CoPdGe2Si2 (space group R-3m)
functional: SevenNet-l3i5 (machine-learned potential)
unit cell volume (hexagonal axes, 18 atoms): 277.3 Å³

LuCuNCl (space group P3m1, trigonal)
functional: PET-OMat-S (machine-learned potential)
unit cell volume (4 atoms): 70.29 Å³
volume per atom: 17.57 Å³

RbPt2S3 (space group R-3m)
functional: MACE-MPA-0 (machine-learned potential)
unit cell volume (hexagonal axes, 36 atoms): 911.3 Å³

Th2CdAl3 (space group P6/mmm)
functional: r²SCAN
unit cell volume (Z = 2): 289.8 Å³

ZrNb2MoN4 (space group P3m1, trigonal)
functional: PET-MAD-S 1.6 (machine-learned potential)
unit cell volume: 86.49 Å³
number of atoms in the cell: 8
volume per atom: 10.81 Å³

YRhBC (space group P4/nmm, tetragonal)
functional: optB88-vdW
unit cell volume (Z = 2): 106.7 Å³

MgZn3Se2S2 (space group Cmm2, orthorhombic)
functional: PBEsol+D3
unit cell volume: 344.3 Å³
number of formula units Z: 2
volume per atom: 21.52 Å³

MnPtBr6 (space group R-3, rhombohedral)
functional: HISS
unit cell volume (hexagonal axes, Z = 3): 634.3 Å³

Y3MoN5 (space group P-1)
functional: r²SCAN
unit cell volume (Z = 8): 1071 Å³
volume per atom: 14.87 Å³

ordered Si0.5Ge0.5C (space group Pmn21, orthorhombic)
functional: PBEsol
unit cell volume (8 atoms): 92.98 Å³

BeSiN2 (space group Cm, monoclinic)
functional: HSE06
unit cell volume: 199.7 Å³
number of formula units Z: 6

Ca2BiSb2 (space group Immm, orthorhombic)
functional: PBEsol
unit cell volume: 294.2 Å³
number of atoms in the cell: 10